Simulation summary

| formula | space group | method | result |
|---|---|---|---|
| Cs2LiTaO4 | Pca21 | r²SCANh | cell volume V 1242 Å³; number of atoms in the cell 64 |
| Y3MnO6 | P21/c | r²SCAN+U | cell volume V 271.6 Å³; number of formula units Z 2 |
| ScMn3ZnO8 | P63mc | PBE+U | volume of the unit cell (Z = 2) 289.4 Å³; volume per atom 11.13 Å³ |
| Bi4Sb3Te | R3m | r²SCAN+rVV10 | cell volume V (hexagonal axes) 770.2 Å³; number of atoms in the cell 24 |
| 4H-Ge | P63/mmc | GFN1-xTB (tight binding) | cell volume (8 atoms) 195.1 Å³; volume per atom 24.38 Å³ |
| La2AgGa | Fm-3m | optB86b-vdW | conventional cell volume (Z = 4) 428.8 Å³ |
| Ti2VSi2 | P4/mbm | BEEF-vdW | unit cell volume 145.3 Å³; number of atoms in the cell 10 |
| MnFe2Co | I4/mmm | MEAM (force field) | volume of the conventional unit cell (8 atoms) 93.42 Å³ |
| beta-LiAl | - | MACE-MPA-0 (a learned potential that was trained on PBE), at its own relaxed structure and not DFT's | cell volume V (Z = 8) 255.2 Å³ |
| cubic Li3Bi | - | PET-MAD-S 1.6 (machine-learned potential) | unit cell volume 300.0 Å³; number of formula units Z 4; volume per atom 18.75 Å³ |
| Ni3Fe | Pmmn | MACE-MPA-0 (machine-learned potential) | unit cell volume (8 atoms) 89.06 Å³ |
| Mn3Nb6O11 | P-3m1 | DFT (r2SCAN) | unit cell volume 243.4 Å³; number of formula units Z 1; volume per atom 12.17 Å³ |
| Sc2Co2In | Immm | DFT (r2SCAN) | unit cell volume (Z = 2) 171.2 Å³; volume per atom 17.12 Å³ |
| LiTa4B5 | Cmcm | DFT (r2SCAN) | unit cell volume (40 atoms) 443.2 Å³ |
| GaAlB3N5 | R3m | PET-OMAD-S (machine-learned potential) | unit cell volume (hexagonal axes) 235.0 Å³; number of formula units Z 3; volume per atom 7.834 Å³ |
| Na2SiO3 | Cmc21 | WC | cell volume V 310.5 Å³; number of formula units Z 4 |